{"formula": "monoclinic Sc2GeO5", "sg": "No. 15", "case": "n-type conduction", "xc": "r2SCAN with spin–orbit coupling", "S (300 K, doping 1e+18 cm⁻³) [uV/K]": -517, "S (300 K, doping 1e+19 cm⁻³) [uV/K]": -322, "S (300 K, doping 1e+20 cm⁻³) [uV/K]": -152}
{"formula": "CaIn3", "sg": "P63/mmc", "xc": "r²SCAN", "color coordinate L*": 91, "colour parameter a*": 0.00, "CIE b*": 5, "chroma (C*ab)": 5}
{"formula": "monoclinic NiV2O6", "sg": "No. 15", "xc": "r2SCAN+U", "opposite-spin valence band edge below the VBM [eV]": 0.09, "conduction band edge splitting ΔEc between spin channels [eV]": 0.01}
{"formula": "SmTl", "sg": "Pm-3m", "case": "(100) surface, ending in Sm over Tl and, on the other side, ending in Tl over Sm", "xc": "r²SCAN", "mean surface energy γ [J/m^2]": 1.12, "average of the principal surface stresses (mean of both faces, tension positive) [N/m]": 0.6}
{"formula": "paraelectric Sn2P2S6", "xc": "r²SCAN", "effective electron mass at 4° to the a* axis [mₑ]": 0.25, "electron effective mass at 4° from the c axis [mₑ]": 1.6, "effective mass of electrons along the crystallographic b axis [mₑ]": 3.0}
{"formula": "hexagonal ScCo6Sn6", "sg": "No. 191", "xc": "r²SCAN", "average Bader charge of Sc [e]": 1.46, "average Bader charge of Co [e]": -0.21, "average Bader charge of Sn [e]": -0.03}
{"formula": "orthorhombic K2AgCl3F", "sg": "No. 71", "xc": "r2SCAN+rVV10", "4d-projected local density of states at the Fermi level per eV per silver atom": 0.93, "3p-projected local density of states at the Fermi level per eV per chlorine atom": 0.36, "2p-projected local density of states at the Fermi level per eV per fluorine atom": 0.31}
{"formula": "HgVCl3", "sg": "P-1", "xc": "r2SCAN+U+rVV10", "minimum V–Cl interatomic distance [Å]": 2.38, "minimum Hg–Hg interatomic distance [Å]": 2.86}
{"formula": "MgAu on AlN (10-10)", "xc": "r2SCAN with HSE06 band edges", "remark": "this method failed its lab check", "barrier height ΦBn [eV]": 2.36, "barrier height ΦBp [eV]": 3.25}
{"formula": "rhombohedral RbAsPo2", "sg": "No. 166", "xc": "HSE", "calculated minimum vertical gap between the valence and conduction bands [eV]": 0.57, "calculated band gap with SOC [eV]": 0.07, "calculated Eg^dir (with SOC) [eV]": 0.07}
{"formula": "monoclinic Sc2RhGe2", "sg": "No. 12", "xc": "r²SCAN", "main component Vzz of the EFG tensor at Rh [×10²¹ V/m²]": 5.19, "Rh quadrupolar asymmetry parameter ηQ": 0.38}
{"formula": "monoclinic Cs2Zn3SnTe6", "sg": "No. 15", "xc": "r2SCAN+rVV10", "mass per unit volume [g/cm3]": 5.12, "decomposition energy (negative if stable) [meV per atom]": -4, "cohesive energy [eV/atom]": 2.81}
{"formula": "rhombohedral CsWBr6", "sg": "No. 160", "xc": "r2SCAN+U+rVV10", "band gap pressure coefficient [meV/GPa]": -126, "calculated hydrostatic deformation potential of the gap (dE_g/dlnV) [eV]": 1.39, "calculated logarithmic volume derivative of the minimum direct bandgap [eV]": 0.53, "normalized volume derivative of the magnetic moment, (V/M)(dM/dV)": -0.05, "inverse volume compressibility [GPa]": 11.0}
{"formula": "La2Cu2O2TeS", "sg": "P4mm", "case": "Mn on Cu's site, in the growth that favours it most", "xc": "r2SCAN with HSE06 band edges", "formation energy E_f of the defect with charge 0 for a Fermi level at the top of the valence band [eV]": 1.45, "formation energy E_f of the defect with charge -1 for a Fermi level at the top of the valence band [eV]": 3.44, "formation energy E_f of the defect with charge -2 for a Fermi level at the top of the valence band [eV]": 5.81}
{"formula": "tetragonal Pd4Au3Ga", "sg": "No. 139", "xc": "r²SCAN", "reflectance at a wavelength of 450 nm [%]": 55, "reflectance at a wavelength of 550 nm [%]": 60, "reflectance at a wavelength of 633 nm [%]": 64, "reflectance at a wavelength of 650 nm [%]": 64}
{"formula": "tetragonal LuFe2Si2", "sg": "No. 139", "xc": "SevenNet-l3i5 (machine-learned potential)", "lowest optical-branch frequency at the BZ center (negative for an imaginary mode) [1/cm]": 120.2}
{"formula": "monoclinic BaSeO4", "sg": "No. 14", "xc": "r²SCAN", "elastic stiffness constant C11 [GPa]": 113, "elastic stiffness constant C12 [GPa]": 29.5, "elastic stiffness constant C13 [GPa]": 26.7, "elastic stiffness constant C22 [GPa]": 98.4, "elastic stiffness constant C23 [GPa]": 32.0, "elastic stiffness constant C33 [GPa]": 91.2}
{"formula": "monoclinic Pr2ZnPdO6", "sg": "No. 14", "xc": "r²SCAN", "average Bader charge of Pr [e]": 2.23, "average Bader charge of Zn [e]": 1.39, "average Bader charge of Pd [e]": 1.42, "average Bader charge of O [e]": -1.21}
{"formula": "(0 0 1)-oriented defect chalcopyrite ZnGa2Te4 surface", "sg": "No. 82", "case": "top layer a half layer of Ga, then 2 Te, from the bulk band edges", "xc": "HSE", "surface EA [eV]": 3.47}
{"formula": "trigonal BaSnTeO6", "sg": "No. 149", "case": "at 300 kelvin", "xc": "r²SCAN", "intragrain lattice thermal conductivity along a for a grain size of 100 nm [W m⁻¹ K⁻¹]": 5.8, "b-axis κph within one 100 nm crystallite [W m⁻¹ K⁻¹]": 5.8, "intragranular κ_lat along the c axis (grain size 100 nm) [W m⁻¹ K⁻¹]": 2.6}
{"formula": "AgSnSbS4", "sg": "Imma", "case": "holes", "xc": "r2SCAN with spin–orbit coupling", "remark": "The undoped crystal's own electrons and holes change the coefficient by 10 μV/K or more up to 10²⁰ per cm³ at 300 K, up to 10²⁰ at 600 K and up to 10²¹ at 900 K, and the second set's often at heavier doping and lower temperature too. Those values, of which some even have their sign reversed, hang on the gap, and on giving electrons and holes the same relaxation time. r2SCAN usually makes a gap too narrow. HSE06 gives these bands a gap of 0.43 eV", "largest ratio of power factor to scattering time at 300 K [×10¹⁰ W/(m K² s)]": 17, "largest ratio of power factor to scattering time at 600 K [×10¹⁰ W/(m K² s)]": 37, "largest ratio of power factor to scattering time at 900 K [×10¹⁰ W/(m K² s)]": 41}
{"formula": "monoclinic TaSnPtS6", "sg": "No. 8", "xc": "r2SCAN+rVV10", "lowest optical-branch frequency at the BZ center (negative for an imaginary mode) [1/cm]": 35.36}
{"formula": "monoclinic RbMgPuTe3", "sg": "No. 11", "xc": "r2SCAN+rVV10", "mean energy of the filled tellurium 5s states measured from the valence band edge [eV]": -10.64, "5p orbital population per Te atom (occupied states)": 4.8, "mean energy of the filled tellurium 5p states measured from the valence band edge [eV]": -2.19}
{"formula": "(1 0 3)-oriented orthorhombic CaGaAs surface", "sg": "No. 62", "xc": "r²SCAN", "surface energy σ [J/m^2]": 0.70}
{"formula": "rhombohedral La2ZnTiO6", "sg": "No. 148", "xc": "r2SCAN shifted to the HSE06 gap", "refractive index n (λ → ∞)": 2.15, "high-frequency dielectric constant": 4.64, "refractive index at 589 nm": 2.20, "birefringence Δn at long wavelengths": 0.063, "birefringence value (Δn) at λ = 589 nm": 0.066, "Abbe's number": 33}
{"formula": "RuN2", "sg": "Pnnm", "case": "at 300 K", "xc": "r²SCAN", "remark": "metallic, and in good metals electrons carry most of the heat; the lattice part leaves out scattering by electrons, so may be too high", "electronic thermal conductivity κe at 300 K estimated using the Wiedemann-Franz law [W m⁻¹ K⁻¹]": 23, "intragrain lattice thermal conductivity along a for a grain size of 100 nm [W m⁻¹ K⁻¹]": 14, "b-axis κph within one 100 nm crystallite [W m⁻¹ K⁻¹]": 23, "intragranular κ_lat along the c axis (grain size 100 nm) [W m⁻¹ K⁻¹]": 16}
{"formula": "monoclinic Sr2SiTe2Se2", "sg": "No. 11", "xc": "r2SCAN and r2SCAN+rVV10", "high-frequency dielectric constant": 6.07, "vibrational part of the static dielectric constant": 13.0, "index of refraction (n)": 2.46, "optical anisotropy Δn": 0.103, "optical reflectivity at photon energies below Eg": 0.179, "electronic polarisability [Å³ per formula unit]": 31.7}
{"formula": "monoclinic Co4CuAl12", "sg": "No. 12", "xc": "r²SCAN", "minimum Co–Al interatomic distance [Å]": 2.26, "minimum Cu–Al interatomic distance [Å]": 2.38}
{"formula": "monoclinic Ba2Mn2P2N", "sg": "No. 12", "xc": "r²SCAN", "N quadrupolar coupling magnitude [MHz]": 0.477, "highest nuclear quadrupole resonance frequency of nitrogen [MHz]": 0.411}
{"formula": "monoclinic Sr2ScNbO6", "sg": "No. 12", "case": "n-type conduction", "xc": "r2SCAN with spin–orbit coupling", "maximum PF/τ at 300 K with a Seebeck coefficient of at least 100 μV/K in magnitude [×10¹⁰ W/(m K² s)]": 24}
{"formula": "tetragonal Mn2NbAl", "sg": "No. 123", "xc": "r²SCAN", "μ0M [T]": 0.85, "spin polarisation at the Fermi level [%]": 15}
{"formula": "Sc4Au3Zn", "sg": "R-3m", "xc": "r²SCAN", "average QTAIM atomic volume of Sc [Å^3]": 11.3, "average QTAIM atomic volume of Au [Å^3]": 29.2, "average QTAIM atomic volume of Zn [Å^3]": 21.0}